First-principles data

Task: estimate the hybrid DFT (HSE06) result for Mg2FeO3 in P-1.
Answer: sizes of the largest moments within atomic spheres (Fe) 3.46 μB

Task: estimate the hybrid DFT (HSE06) result for RbCu4Br7 in Pmn21.
Answer: sizes of the largest moments within atomic spheres (Cu) 0.35 μB and sizes of the largest moments within atomic spheres (Br) 0.12 μB

Task: estimate the hybrid DFT (HSE06) result for Mn2InPaO6 in R3.
Answer: sizes of the largest moments within atomic spheres (Mn) 4.17 μB

Task: estimate the hybrid DFT (HSE06) result for Li3Mg2WO6 in C2/m.
Answer: sizes of the largest moments within atomic spheres (W) 0.42 μB

Task: estimate the hybrid DFT (HSE06) result for BaSc(PO4)2 in P-3m1.
Answer: sizes of the largest moments within atomic spheres (O) 0.19 μB

Task: estimate the hybrid DFT (HSE06) result for CaSc2I6 in P-1.
Answer: sizes of the largest moments within atomic spheres (Sc) 0.63 μB

Task: estimate the hybrid DFT (HSE06) result for Sr2CuPoO6 in I4/m.
Answer: sizes of the largest moments within atomic spheres (Cu) 0.76 μB

Task: estimate the hybrid DFT (HSE06) result for Sr4Ni3O9 in P321.
Answer: sizes of the largest moments within atomic spheres (Ni) 1.71 μB

Q: What does hybrid DFT (HSE06) give for NiIr2O6 in P42/mnm?
A: The sizes of the largest moments within atomic spheres (Ni) is 1.67 μB and the sizes of the largest moments within atomic spheres (Ir) is 0.72 μB.

Task: estimate the hybrid DFT (HSE06) result for CaVF6 in C2/m.
Answer: sizes of the largest moments within atomic spheres (V) 0.78 μB

Q: What does hybrid DFT (HSE06) give for La2MgCrO6 in P-1?
A: The sizes of the largest moments within atomic spheres (Cr) is 1.66 μB.

Task: estimate the hybrid DFT (HSE06) result for Ba2CeReO6 in C2/m.
Answer: sizes of the largest moments within atomic spheres (Re) 1.36 μB

Q: What does hybrid DFT (HSE06) give for V3O4F2 in Pmn21?
A: The sizes of the largest moments within atomic spheres (V) is 1.50 μB.

Q: What does hybrid DFT (HSE06) give for AgMgRuF6 in P-31c?
A: The sizes of the largest moments within atomic spheres (Ru) is 0.67 μB.

Q: What does hybrid DFT (HSE06) give for Cs2ScTe3O12 in R-3m?
A: The sizes of the largest moments within atomic spheres (O) is 0.12 μB.

Q: What does hybrid DFT (HSE06) give for Rb3ZnNi2F9 in P-3m1?
A: The sizes of the largest moments within atomic spheres (Ni) is 1.76 μB.

Task: estimate the hybrid DFT (HSE06) result for Ba3Sr5MnTi7O24 in Cm.
Answer: sizes of the largest moments within atomic spheres (Mn) 2.61 μB

Q: What does hybrid DFT (HSE06) give for RbK3Pt2As2 in Pm?
A: The sizes of the largest moments within atomic spheres (Pt) is 0.15 μB and the sizes of the largest moments within atomic spheres (As) is 0.14 μB.

Q: What does hybrid DFT (HSE06) give for KLiVCl6 in C2?
A: The sizes of the largest moments within atomic spheres (V) is 0.95 μB.

Task: estimate the hybrid DFT (HSE06) result for Tl3Mn2PdCl9 in P-3m1.
Answer: sizes of the largest moments within atomic spheres (Mn) 4.37 μB and sizes of the largest moments within atomic spheres (Pd) 1.21 μB

Q: What does hybrid DFT (HSE06) give for Cs2MgV3F12 in C2/m?
A: The sizes of the largest moments within atomic spheres (V) is 1.90 μB.

Q: What does hybrid DFT (HSE06) give for Na3Ni3IO8 in R-3m?
A: The sizes of the largest moments within atomic spheres (Ni) is 1.70 μB and the sizes of the largest moments within atomic spheres (O) is 0.14 μB.

Q: What does hybrid DFT (HSE06) give for RbMnPdCl6 in Cm?
A: The sizes of the largest moments within atomic spheres (Mn) is 4.35 μB and the sizes of the largest moments within atomic spheres (Pd) is 0.45 μB.

Q: What does hybrid DFT (HSE06) give for SrBiMnFeO6 in R3?
A: The sizes of the largest moments within atomic spheres (Fe) is 3.98 μB and the sizes of the largest moments within atomic spheres (Mn) is 2.75 μB.